First-principles data

Calculations on PdAu<sub>3</sub>Bi<sub>4</sub> in Pmm2, orthorhombic with r²SCAN yield an electrons per atom (filled shells, Pd 4d) of 9.4, a band centre from the Fermi level (filled shells, Pd 4d) of -2.87 eV, an electrons per atom (filled shells, Au 5d) of 9.7, a band centre from the Fermi level (filled shells, Au 5d) of -4.70 eV, an electrons per atom (filled shells, Bi 6s) of 1.9 and a band centre from the Fermi level (filled shells, Bi 6s) of -10.94 eV.

Calculations on KLaZr2O6 in P4/mmm with MACE-MPA-0 (machine-learned potential) yield an elastic constant C44 of 61.68 GPa, a Poisson's ratio (Hill average) of 0.292, a longitudinal speed of sound in a polycrystal of 7.196 km/s, a transverse speed of sound in a polycrystal of 3.902 km/s and an elastic Debye temperature of 531.0 K.

With r²SCAN, we obtain for Nb<sub>6</sub>VAu in Cmmm, orthorhombic a field gradient Vzz (V) of 5.02 ×10²¹ V/m², a field gradient's asymmetry (V) of 0.37, a quadrupole coupling size (V) of 6.31 MHz and a highest NQR line (V) of 1.33 MHz.

With r2SCAN+rVV10, we obtain for Cs<sub>2</sub>NiP<sub>2</sub>S<sub>6</sub> in P2<sub>1</sub>/c, monoclinic an elastic constant (C46) of 0.5 GPa.

Calculations on Ce2YRu2 in C2/c with r²SCAN yield an interband ε2 (0.5 eV) of 71, an interband ε2 (0.75 eV) of 42, an interband ε2 (1 eV) of 32, an interband ε2 (1.25 eV) of 27, an interband ε2 (1.5 eV) of 26 and an interband ε2 (2 eV) of 23.

With r²SCAN, we obtain for Ba<sub>2</sub>ZnO<sub>3</sub> in C2/c, monoclinic a bulk modulus of 83 GPa.

With r²SCAN, we obtain for the neutral Va<sub>Hg</sub> defect in Mg<sub>4</sub>HgS<sub>5</sub> in R3m, rhombohedral (Hg-rich) a defect formation energy of 2.3 eV.

With r2SCAN+rVV10, we obtain for CaHBr in P4/nmm a shear modulus of 21.4 GPa, a Young's modulus of 51.8 GPa, a Poisson ratio of 0.21, a density of 3.47 g/cm³, a hydrostatic bulk modulus of 22.8 GPa and a universal anisotropy index of 2.7. In the lab, it shows a density of 3.38 g/cm³ (PbClF type, 298 K).